Calculated properties

We ran HISS+SOC on HgZn3S4 in Amm2 and found that its computed direct gap E_g,dir is 2.666 eV. We ran r²SCAN+D3(BJ) on Al1 Li1 O2 in I-42d, no. 122 and found that its computed direct gap E_g,dir is 6.190 eV. When PtZnF6 in R-3 (on the lattice of PtHgF6) is calculated with TPSS, the computed direct gap E_g,dir is 1.976 eV. When BaSiF6 in R-3m is calculated with HSE06, the computed direct gap E_g,dir is 10.04 eV. We ran HISS on C18H4F4N4S4 in P-1, no. 2 (under an applied pressure of 3 GPa) and found that its computed direct gap E_g,dir is 2.402 eV and its hole effective mass (harmonic mean over directions) is 1.314 mₑ. We ran HSE06 on InGaS2Se in Cm (+2.25% biaxial strain in the (001) plane) and found that its computed direct gap E_g,dir is 1.462 eV, its elastic strain energy is 4.922 meV atom⁻¹ and its mean in-plane normal stress in the tension-positive convention is 1.324 GPa. When Ba1 Bi2 Ca1 Zn1 in Cmc21, no. 36 is calculated with HSE06, the computed direct gap E_g,dir is 0.493 eV. When Pb2CdSnTe4 in R-3m is calculated with r2SCAN, the computed direct gap E_g,dir is 0.823 eV. We ran r²SCANh on NaCaLuH6 in P-6 (-1.5% biaxial strain in the (0001) plane, other dimensions held) and found that its computed direct gap E_g,dir is 4.809 eV. When the (110) face of antifluorite Mg2Ge (9.0 Å slab) is calculated with HISS, the computed direct gap E_g,dir is 0.959 eV. Experiment gives bulk Mg2Ge (Fm-3m) a smallest direct gap of 1.64 eV. When HfTeHI in R3m (+6.75% shear strain between [1-100] and [0001]) is calculated with r2SCAN, the computed direct gap E_g,dir is 2.256 eV. We ran HSE06 on La1 Na1 O1 Se1 in P4/nmm, no. 129 and found that its computed direct gap E_g,dir is 3.708 eV. When InTeCl in C2/m is calculated with HSE06 (remark: doubtful: the cells may differ in a second way, such as a distortion that only some of them made, so their differences needn't come from the stated change), the computed direct gap E_g,dir is 2.172 eV. When the (100) face of Al2 In1 Sb3 in C2, no. 5 (6.7 Å slab) is calculated with HSE06, the computed direct gap E_g,dir is 0.671 eV. We ran WC on alpha-WO3 in P4/ncc, no. 130 (ε_[001] = +1.5%, uniaxial) and found that its computed direct gap E_g,dir is 0.916 eV. Experiment gives unstrained WO3 (P21/c) a smallest direct gap of 3.5 eV (direct optical gap, photoelectrochemical). When Hg3 Te7 Zn4 in R3m, no. 160 (R3m atomic arrangement with 29% mixed pairs) is calculated with r2SCAN, the computed direct gap E_g,dir is 0.331 eV.